First-principles data

Within r2SCAN meta-GGA, Al2PdSc3 in No. 123 is found to have a cell volume (6 atoms) of 112.8 Å³ and a volume per atom of 18.80 Å³.
Within r2SCAN+rVV10, La3CoSb in Pnma is found to have a volume of the unit cell (20 atoms) of 584.6 Å³ and a volume per atom of 29.23 Å³.
Ag2SiSn in No. 123 was studied in SCAN+rVV10, where its cell volume equals 74.87 Å³ and its number of formula units Z equals 1.
Within r2SCAN meta-GGA, BaPbSc2O5 in P4mm is found to have a conventional cell volume of 136.0 Å³, a number of atoms in the cell of 9 and a volume per atom of 15.11 Å³.
Sc2Zn4AgNaO8 in No. 166 was studied in DFT (PBEsol), where its cell volume V (hexagonal axes, Z = 3) equals 584.2 Å³.
Ag5CsTe3 in No. 136 was studied in optB88-vdW, where its volume of the conventional unit cell (36 atoms) equals 1000 Å³.
Within PET-OMat-S (machine-learned potential), MnLiAsO4 in No. 62 (remark: not the ground state) is found to have a unit cell volume (28 atoms) of 338.6 Å³.
Within HISS, MoWO6 in Pma2 is found to have a volume of the conventional unit cell of 219.4 Å³ and a number of atoms in the cell of 16.
Pa3AgLi12Se16 in No. 5 was studied in r2SCAN meta-GGA, where its volume of the conventional unit cell (Z = 2) equals 1384 Å³.
Within r2SCAN meta-GGA, Ga4Se3STe2 in Cm is found to have a cell volume V (20 atoms) of 567.3 Å³.
Hg5SeTe4 in I-4m2 was studied in PET-OMat-S (machine-learned potential), where its unit cell volume equals 714.2 Å³ and its number of formula units Z equals 2.
Within DFT (PBE), rock salt HgTe is found to have a volume of the conventional unit cell (Z = 4) of 232.1 Å³.
Within DFT (PBEsol), ZnMoV2 in No. 71 is found to have a volume of the conventional unit cell (8 atoms) of 109.0 Å³.
Within r2SCAN+U, Ti2Zn2O5 in No. 8 is found to have a unit cell volume (144 atoms) of 1738 Å³.
Y4Mg2C in Cmmm was studied in r2SCAN meta-GGA, where its conventional cell volume equals 361.8 Å³ and its number of atoms in the cell equals 14.
Ag3Pt in No. 187 was studied in r2SCAN meta-GGA, where its cell volume V (4 atoms) equals 66.28 Å³.
Within r2SCAN meta-GGA, PbSeO3 in No. 11 is found to have a unit cell volume (Z = 2) of 159.8 Å³.
Within optB86b-vdW, AlB3N4 in No. 115 is found to have a volume of the conventional unit cell of 55.83 Å³ and a number of formula units Z of 1.
CsCu2Se2 in I4/mmm was studied in r2SCAN meta-GGA, where its cell volume (10 atoms) equals 240.5 Å³.
Within r2SCAN+rVV10, FeLiS2 in No. 122 is found to have a unit cell volume (Z = 4) of 310.6 Å³ and a volume per atom of 19.41 Å³.
PtPd5Cr2 in No. 139 was studied in DFT-LDA (remark: not the ground state), where its cell volume equals 219.3 Å³ and its number of atoms in the cell equals 16.
SnPtIrSrSi in No. 129 was studied in r2SCAN meta-GGA, where its conventional cell volume equals 197.8 Å³, its number of atoms in the cell equals 10 and its volume per atom equals 19.78 Å³.
sulvanite-type NbCu3S4 in No. 215 was studied in B3LYP, where its volume of the unit cell (Z = 1) equals 183.2 Å³ and its volume per atom equals 22.90 Å³.
In4Te3 in Pnnm was studied in r2SCAN meta-GGA, where its unit-cell volume (28 atoms) equals 929.3 Å³.